Task: estimate the r2SCAN result for BaPd3Ag2 (Cmmm).
Answer: unit cell volume 245.2 Å³ and number of atoms in the cell 12

Q: What does r2SCANh give for La7LuAg8O16 (P-1)?
A: The cell volume (32 atoms) is 603.8 Å³.

Q: What does r2SCAN+U give for V3O4F2 (P-1)?
A: The unit cell volume is 191.3 Å³ and the number of atoms in the cell is 18.

Q: What does MACE-MPA-0 (machine-learned potential) give for CaZnO2 (R3m)?
A: The unit cell volume (hexagonal axes) is 182.5 Å³, the number of formula units Z is 3 and the volume per atom is 15.21 Å³.